crystal	space group	case	method	remark	result
triclinic Li4O5W	#2	Va_O defect, 2i Wyckoff site with reduced coordinates (0.28, 0.01, 0.25)	hybrid DFT (HSE06)	further charges may be stable	transition level ε(+2/+1) measured from the VBM 3.82 eV; transition level ε(+2/+1) measured down from the CBM 1.24 eV; transition level ε(+1/0) measured from the VBM 4.32 eV; transition level ε(+1/0) measured down from the CBM 0.74 eV
wurtzite ZnO	P63mc	S on O's site next to S on O's site	hybrid DFT (HSE06)	-	transition level ε(+2/0) measured from the VBM 0.57 eV; transition level ε(+2/0) measured down from the CBM 1.96 eV
triclinic C21H14BrClN2	#2	O_Cl defect	hybrid DFT (HSE06)	-	transition level ε(0/−1) measured from the VBM 2.27 eV; transition level ε(0/−1) measured down from the CBM 1.75 eV
Hf3GeO8	I-42m	interstitial H	r2SCAN with HSE06 band edges	further charges may be stable	transition level ε(+1/−1) measured from the VBM 4.19 eV; transition level ε(+1/−1) measured down from the CBM 2.19 eV
monoclinic O9Se2V2	#14	W_V defect, Wyckoff position 4e at (0.04, 0.17, 0.43)	r2SCAN+rVV10 with HSE06 band edges	further charges may be stable	transition level ε(+1/0) measured from the VBM 2.42 eV; transition level ε(+1/0) measured down from the CBM 0.89 eV
monoclinic Na2O5Te2	#15	Te_i defect	r2SCAN with HSE06 band edges	further charges may be stable	transition level ε(+4/+2) measured from the VBM 1.06 eV; transition level ε(+4/+2) measured down from the CBM 3.03 eV; transition level ε(+2/0) measured from the VBM 1.81 eV; transition level ε(+2/0) measured down from the CBM 2.28 eV; transition level ε(0/−2) measured from the VBM 2.85 eV; transition level ε(0/−2) measured down from the CBM 1.24 eV
orthorhombic ordered InAs0.75P0.25	#25	C_As defect, Wyckoff site 2g, x = 0, y = 0.25, z = 0.75	hybrid DFT (HSE06)	-	transition level ε(0/−1) measured from the VBM 0.02 eV; transition level ε(0/−1) measured down from the CBM 0.62 eV
orthorhombic AgAuBa4O6	#63	N_O defect, Wyckoff position 8e at (0.15, 0, 0)	DD-RSH-CAM	-	transition level ε(+2/+1) measured from the VBM 0.25 eV; transition level ε(+2/+1) measured down from the CBM 3.69 eV; transition level ε(+1/0) measured from the VBM 1.55 eV; transition level ε(+1/0) measured down from the CBM 2.39 eV; transition level ε(0/−1) measured from the VBM 2.11 eV; transition level ε(0/−1) measured down from the CBM 1.84 eV
monoclinic Ga2P4Sr3	#15	Sr_Ga defect	hybrid DFT (HSE06)	-	transition level ε(+1/−1) measured from the VBM 0.50 eV; transition level ε(+1/−1) measured down from the CBM 1.27 eV
alpha-cristobalite GeO2	-	Va_O defect	hybrid DFT (HSE06)	-	transition level ε(+2/0) measured from the VBM 1.82 eV; transition level ε(+2/0) measured down from the CBM 3.62 eV
rhombohedral As4CdIn4S	#160	S_As defect, 3a (0, 0, 0.95)	hybrid DFT (HSE06)	-	transition level ε(+1/0) measured from the VBM 0.47 eV; transition level ε(+1/0) measured down from the CBM 0.00 eV
monoclinic InNbO4	#12	In_i defect	r2SCAN with HSE06 band edges	further charges may be stable	transition level ε(+3/+1) measured from the VBM 2.75 eV; transition level ε(+3/+1) measured down from the CBM 2.30 eV
trigonal LaO6PdSb	#149	Va_Pd defect	hybrid DFT (HSE06)	further charges may be stable	transition level ε(+1/0) measured from the VBM 1.33 eV; transition level ε(+1/0) measured down from the CBM 2.22 eV; transition level ε(0/−1) measured from the VBM 1.82 eV; transition level ε(0/−1) measured down from the CBM 1.73 eV; transition level ε(−1/−2) measured from the VBM 1.95 eV; transition level ε(−1/−2) measured down from the CBM 1.60 eV
orthorhombic LaO9Ta3	#62	La_Ta defect, 8d site (0.22, 0.0, 0.28)	r2SCAN with HSE06 band edges	-	transition level ε(+2/−2) measured from the VBM 1.16 eV; transition level ε(+2/−2) measured down from the CBM 3.13 eV
sphalerite TeZn	-	Va_Te defect	DFT (r2SCAN)	v_Te can rearrange into a lower defect	transition level ε(+2/0) measured from the VBM 0.77 eV
tetragonal YOF	P4/nmm	interstitial F	r2SCAN with HSE06 band edges	further charges may be stable	transition level ε(+1/−1) measured from the VBM 0.18 eV; transition level ε(+1/−1) measured down from the CBM 6.46 eV
Mg2HgSe3	Cc	Se vacancy, site 4a at 0.37 0.09 0.12	hybrid DFT (HSE06)	-	transition level ε(+2/0) measured from the VBM 1.29 eV; transition level ε(+2/0) measured down from the CBM 0.91 eV; transition level ε(0/−2) measured from the VBM 2.16 eV; transition level ε(0/−2) measured down from the CBM 0.04 eV
Cu3VTe3S	R3m	Si on V's site	r2SCAN with HSE06 band edges	-	transition level ε(0/−1) measured from the VBM 0.06 eV; transition level ε(0/−1) measured down from the CBM 0.99 eV
LuBi(BO3)2	R-3	N on O's site	r2SCAN with HSE06 band edges	further charges may be stable	transition level ε(+1/0) measured from the VBM 0.82 eV; transition level ε(+1/0) measured down from the CBM 4.42 eV; transition level ε(0/−1) measured from the VBM 1.65 eV; transition level ε(0/−1) measured down from the CBM 3.60 eV
monoclinic Bi2CaO4	#12	Pb_Bi defect	r2SCAN with HSE06 band edges	-	transition level ε(0/−1) measured from the VBM 1.18 eV; transition level ε(0/−1) measured down from the CBM 1.73 eV
olivine-type GeMg2S4	-	Ge_Mg defect, 4a (0, 0, 0)	r2SCAN with HSE06 band edges	further charges may be stable	transition level ε(+2/+1) measured from the VBM 1.00 eV; transition level ε(+2/+1) measured down from the CBM 2.50 eV; transition level ε(+1/0) measured from the VBM 1.37 eV; transition level ε(+1/0) measured down from the CBM 2.13 eV
tetragonal HfO4Si	#141	Si_Hf-La_Hf	PBE0	the host may rearrange around La_Hf–Si_Hf(+1)	transition level ε(+2/+1) measured from the VBM 0.51 eV; transition level ε(+1/0) measured from the VBM 1.15 eV
hexagonal O2SSc2	#194	S_i defect	DD-RSH-CAM	-	transition level ε(+2/+1) measured from the VBM 0.84 eV; transition level ε(+2/+1) measured down from the CBM 2.96 eV; transition level ε(+1/0) measured from the VBM 1.06 eV; transition level ε(+1/0) measured down from the CBM 2.75 eV
o-HfO2	#29	Si_Hf-N_O	PBE0	-	transition level ε(+3/+1) measured from the VBM 2.56 eV; transition level ε(+1/−1) measured from the VBM 2.71 eV